First-principles data

Compound & Space group & Method & Pugh ratio (K/G) & Speed of longitudinal sound waves [km/s] & Transverse speed of sound [km/s] & Average speed of sound [km/s] & TD [K] & Minimum lattice contribution to the thermal conductivity [W/mK] \\
\hline
MgZn2F6 & P42/mnm & r²SCAN & 2.65 & 6.22 & 3.12 & 3.49 & 464 & 1.4 \\